First-principles data

Compound; Space group; Functional; Remark; Result
Ga₅CuTe₈; P4̄2m, No. 111; r2SCAN+rVV10; -; "D_calc 5.72 g/cm^3; decomposition energy (negative if stable) 7 meV atom⁻¹; atomisation energy per atom 3.17 eV/atom"
TbTe; Fm-3m; r2SCAN+rVV10; -; "D_calc 8.19 g/cm^3; DOS at the Fermi level 0.535 per eV per atom"
amorphous Zr74Co26; -; DFT (r2SCAN); a learned potential made the glass; "material density 6.995 g/cm^3; mean coordination number (MCN) 12.373; mean nearest-neighbour bond distance 3.038 Å; per-atom formation energy -0.031 eV/atom"
LaBiO2I2; P4mm; DFT (r2SCAN); -; "D_calc 6.58 g/cm^3; decomposition energy (negative if stable) 20 meV atom⁻¹; atomisation energy per atom 4.44 eV/atom"
SnIn₂ZnP₄; I4̄2m, No. 121; DFT (r2SCAN); -; "D_calc 4.62 g/cm^3; decomposition energy (negative if stable) 8 meV atom⁻¹; atomisation energy per atom 3.20 eV/atom"
Ir₃Co; P4/mmm, No. 123; DFT (r2SCAN); -; "D_calc 19.65 g/cm^3; atomisation energy per atom 6.49 eV/atom; DOS at the Fermi level 0.84 per eV per atom"
Bi₃CdMg₃Cs; Pmm2, No. 25; DFT (r2SCAN); -; "D_calc 5.784 g/cm^3; avg. NN distance rNN 3.076 Å; lattice constant a 4.805 Å; lattice constant b 4.823 Å; unit-cell edge length c 11.71 Å; average first-shell bond length around the Bi site 2.984 Å"
Pt₃Zr₂YSb₃Te; Cc, No. 9; DFT (r2SCAN); -; "D_calc 10.24 g/cm^3; atomisation energy per atom 5.24 eV/atom"